DFT results

compound  symmetry  functional  result
WC  P6₃/mmc  AM05  unit cell volume (8 atoms) 82.71 Å³
Ti2TaC2N  P-3m1  r²SCAN  unit cell volume (Z = 1) 61.62 Å³; volume per atom 10.27 Å³
SrPbHf2Se6  Amm2  PBEsol  volume of the unit cell 527.3 Å³; number of atoms in the cell 20
Pt3Ag2Cu  P-3m1  r²SCAN  unit cell volume (Z = 1) 91.28 Å³
Ba₄RhAsBrCl  P2/m  SevenNet-0 (machine-learned potential)  cell volume V 294.0 Å³; number of atoms in the cell 8
FeCoPBr  Pmm2  LDA  conventional cell volume 63.55 Å³; number of formula units Z 1
KZr₂TeS₃  I4/mmm  r2SCAN+rVV10  unit cell volume 731.9 Å³; number of formula units Z 4
ZrSeTe  P3m1  PBE+D3(BJ)  cell volume 79.38 Å³; number of formula units Z 1
MgLaInSiO6  I-4  WC  cell volume V (Z = 2) 212.6 Å³
Zr₄CN₃  Pm3̄m  PBEsol  unit cell volume (8 atoms) 96.14 Å³
Na₂RuTaO₆  R3  r²SCAN  conventional cell volume (hexagonal axes, Z = 3) 375.3 Å³; volume per atom 12.51 Å³
MgHg2Te3  Cmc21  HSE06  unit cell volume 835.7 Å³; number of atoms in the cell 24
Sr₂LuWO₆  C2/m  AM05  unit cell volume 271.3 Å³; number of formula units Z 2
Ta₄Re  I4/m  PBEsol  volume of the unit cell 169.5 Å³; number of atoms in the cell 10; volume per atom 16.95 Å³
IrBr₂F₄  C2/m  r²SCAN  unit cell volume 251.2 Å³; number of formula units Z 2
Ca2HfSnO6  Pmm2  PBEsol  unit-cell volume (Z = 1) 134.3 Å³
Ca₄Co₃BC₄  C2/m  PBE  volume of the conventional unit cell 387.1 Å³; number of formula units Z 2; volume per atom 16.13 Å³
W2Zr3C5  R-3m  PBEsol  unit cell volume (hexagonal axes) 349.0 Å³; number of formula units Z 3; volume per atom 11.63 Å³
Rh₃Pt  P4/mmm  r²SCAN  unit cell volume (4 atoms) 56.63 Å³
NICl₆  P4̄2₁m  HSE06+D3  conventional cell volume (Z = 2) 491.0 Å³; volume per atom 30.69 Å³
Ga₄AlNSb₄  Cm  PBE  conventional cell volume (Z = 2) 509.7 Å³; volume per atom 25.48 Å³
HfTi₅Co₄Li₆  Amm2  PBEsol  cell volume V 465.6 Å³; number of formula units Z 2
CdGePAs  R3m  r²SCAN  unit cell volume (hexagonal axes) 294.3 Å³; number of atoms in the cell 12
NaZr₂TiF₁₁  C2/m  r²SCAN  unit cell volume 439.8 Å³; number of atoms in the cell 30; volume per atom 14.66 Å³